DFT results

Formula & Symmetry & Method & Result \\
\hline
ReMn6Ge & Fm-3m & r2SCAN meta-GGA & conventional cell volume (32 atoms) 440.6 Å³ \\
orthorhombic NbLiSiO5 & Pnma, No. 62 & r2SCAN meta-GGA & conventional cell volume 369.0 Å³; number of formula units Z 4; volume per atom 11.53 Å³ \\
orthorhombic RbB3O5 & P212121, No. 19 & r2SCAN meta-GGA & conventional cell volume (Z = 4) 449.6 Å³; volume per atom 12.49 Å³ \\
orthorhombic AcP3N6 & Ibam, No. 72 & r2SCAN meta-GGA & conventional cell volume 578.4 Å³; number of atoms in the cell 40; volume per atom 14.46 Å³ \\
MgPt6Ag & Fm-3m & EAM (force field) & conventional cell volume 490.3 Å³; number of atoms in the cell 32 \\
monoclinic Al5PtCo2Rh2 & C2/m, No. 12 & PET-OMat-S (machine-learned potential) & conventional cell volume (Z = 2) 261.8 Å³ \\
hexagonal Sn2TiC3 & P63mc, No. 186 & PET-MAD-S 1.6+D3(BJ) (machine-learned potential) & conventional cell volume (Z = 2) 179.1 Å³; volume per atom 14.93 Å³ \\
tetragonal FeZnO2 & P4/mmm, No. 123 & r2SCAN meta-GGA & conventional cell volume 39.33 Å³; number of formula units Z 1 \\
cubic InMnF3 & P213, No. 198 & r²SCAN+U & conventional cell volume (20 atoms) 323.0 Å³ \\
tetragonal Cu4Pt4Rh & I4/mmm, No. 139 & r2SCAN meta-GGA & conventional cell volume 245.3 Å³; number of formula units Z 2 \\
rhombohedral Mg3CaBa2F12 & R-3m, No. 166 & r2SCAN meta-GGA & conventional cell volume (hexagonal axes, Z = 3) 746.3 Å³ \\
InGaTe2 & Pmn21 & DFT (PBEsol) & conventional cell volume (8 atoms) 216.8 Å³; volume per atom 27.10 Å³ \\
SiC & P63/mmc & GFN1-xTB (tight binding) & conventional cell volume 61.90 Å³; number of formula units Z 2 \\
tetragonal rutile SnO2 & - & r2SCAN meta-GGA & conventional cell volume (Z = 2) 72.54 Å³ \\
CsCdInI4 & P21/m & r²SCAN+rVV10 & conventional cell volume (Z = 2) 606.3 Å³ \\
monoclinic Cd4La4SiGe3 & C2, No. 5 & HSE12 & conventional cell volume 616.1 Å³; number of formula units Z 2; volume per atom 25.67 Å³ \\
orthorhombic Mo2W2Ta & Fmm2, No. 42 & DFT (PBE) & conventional cell volume 327.3 Å³; number of atoms in the cell 20; volume per atom 16.37 Å³ \\
rhombohedral Pb3GeSi6 & R3m, No. 160 & HISS & conventional cell volume (hexagonal axes, Z = 3) 756.5 Å³; volume per atom 25.22 Å³ \\
trigonal Sn3TiS4Se4 & P3m1, No. 156 & PBE+D3(BJ) & conventional cell volume 276.8 Å³; number of atoms in the cell 12; volume per atom 23.07 Å³ \\
tetragonal PtK2H4 & I4/mmm, No. 139 & DFT (PBEsol) & conventional cell volume (Z = 2) 246.1 Å³ \\
monoclinic TiCu2O4 & P2/m, No. 10 & r2SCAN meta-GGA & conventional cell volume 739.2 Å³; number of formula units Z 10 \\
monoclinic Pt2CoO3 & C2, No. 5 & r²SCAN+U & conventional cell volume 273.4 Å³; number of atoms in the cell 24 \\
orthorhombic Zr3HfO8 & Amm2, No. 38 & PET-MAD-S 1.6 (machine-learned potential) & conventional cell volume 270.1 Å³; number of formula units Z 2 \\
BiPd & Cmc21 & DFT (PBEsol) & conventional cell volume (Z = 16) 678.0 Å³ \\
cubic Zr3ScN4 & Pm-3m, No. 221 & DFT (PBEsol) & conventional cell volume 92.98 Å³; number of formula units Z 1 \\
hexagonal Co2Cr & P63/mmc, No. 194 & HSE06 hybrid DFT & conventional cell volume (Z = 2) 61.32 Å³ \\
monoclinic Sn2TiWS8 & C2/m, No. 12 & r2SCAN meta-GGA & conventional cell volume (Z = 2) 539.2 Å³; volume per atom 22.47 Å³ \\
trigonal ordered InAs0.5P0.5 & P3m1, No. 156 & r2SCAN meta-GGA & conventional cell volume (4 atoms) 108.3 Å³ \\
orthorhombic V5Si & Cmmm, No. 65 & r2SCAN meta-GGA & conventional cell volume 156.7 Å³; number of formula units Z 2 \\
CaGeV2O8 & C2/c & PBE+U & conventional cell volume 658.1 Å³; number of atoms in the cell 48 \\
monoclinic CAsF5N2OS2 & P21/c, No. 14 & r²SCAN+rVV10 & conventional cell volume 662.4 Å³; number of formula units Z 4 \\
monoclinic Ga3AlPBiAs2 & Pm, No. 6 & DFT (PBEsol) & conventional cell volume (Z = 1) 192.0 Å³ \\